Computed values

formula; space group; functional; remark; ΔE_mix vs. I4/mmm TiVNi₂Si₄ and I4/mmm TiVNi₂Ge₄ [meV atom⁻¹]
Ni₂VTiSi₂Ge₂; Fmmm; PBEsol; doubtful: the cell and its end members may not have kept one structure; 17.33